Task: estimate the r2SCAN meta-GGA result for GaGeSb [P-3m1].
Answer: volume of the conventional unit cell 162.1 Å³ and number of atoms in the cell 6

Task: estimate the r2SCAN meta-GGA result for InSc<sub>2</sub>C MAX phase.
Answer: volume of the conventional unit cell (8 atoms) 148.5 Å³

Task: estimate the r2SCAN meta-GGA result for tetragonal Bi<sub>2</sub>La<sub>2</sub>Ca [I4/mmm].
Answer: volume of the conventional unit cell 704.0 Å³ and number of formula units Z 4

Q: What does r2SCAN meta-GGA give for orthorhombic Mn<sub>3</sub>TiP<sub>2</sub> [Pmn2<sub>1</sub>]?
A: The volume of the conventional unit cell (Z = 2) is 152.9 Å³.

Q: What does HSE06 hybrid DFT give for monoclinic AlGeO<sub>3</sub> [P2<sub>1</sub>/c]?
A: The volume of the conventional unit cell is 209.8 Å³, the number of formula units Z is 4 and the volume per atom is 10.49 Å³.

Q: What does r2SCAN meta-GGA give for orthorhombic V<sub>12</sub>Ge<sub>3</sub>Sb [Pmmm]?
A: The volume of the conventional unit cell is 218.6 Å³ and the number of atoms in the cell is 16.

Q: What does DFT (PBE) give for tetragonal SiZrO<sub>4</sub> [P-4m2]?
A: The volume of the conventional unit cell (6 atoms) is 63.41 Å³.

Task: estimate the DFT (PBEsol) result for rhombohedral CsIO<sub>3</sub> [R3m].
Answer: volume of the conventional unit cell (hexagonal axes) 293.2 Å³, number of atoms in the cell 15 and volume per atom 19.55 Å³